Simulation summary

crystal, space group, theory, maximum longitudinal piezoelectric modulus e [C m⁻²], maximum longitudinal piezoelectric strain constant [pC/N], highest piezoelectric d constant for shear deformation [pC/N], hydrostatic d coefficient magnitude [pC/N], effective g33 along the optimum direction [mV m/N], maximum thickness-mode electromechanical coupling coefficient k_t² [%]
HfZrON2, I4mm, r²SCAN, 0.06, 0.2, 0.4, 0.2, 3.3, 0.0
Mg5TeSe4, P3m1, r²SCAN+rVV10 and r²SCAN, 0.47, 11.3, 15.4, 1.1, 157, 4.6
CaZnSi2N4, I-4, r²SCAN, 0.97, 4.6, 13.8, 0.0, 40.4, 2.6
TaRhSn, F-43m, r²SCAN, 0.80, 4.9, 8.5, 0.0, 20.2, 0.9